Calculations on C17H11LaO11 (space group #2) with r2SCAN+rVV10 yield an electron effective mass m* of 13.00 m0.
With r2SCAN+rVV10, we obtain for Rb3KLi2Bi2 (space group P3m1) an electron effective mass m* of 0.14 m0.